Ag1 Pd1 Y2 [Fm-3m, no. 225] by DFT (r2SCAN) → formation energy -0.59 eV/atom
Pt1 Rb1 Te3 U1 [Cmcm, no. 63] by r²SCAN+rVV10 → field gradient Vzz (Rb) 1.38 ×10²¹ V/m², quadrupole coupling size (Rb) 4.47 MHz, highest NQR line (Rb) 2.24 MHz
Cl1 Fe1 O4 Se1 [P4/nmm, no. 129] by r²SCAN+U → energy above hull 20 meV/atom, density 3.74 g/cm³
Mg1 Mn1 O5 P1 [Cc, no. 9] by r²SCAN+U and HSE06 → elastic constant (C11) 163 GPa, elastic constant (C12) 100 GPa, elastic constant (C13) 67.6 GPa, elastic constant (C22) 184 GPa, elastic constant (C23) 99.3 GPa, elastic constant (C33) 199 GPa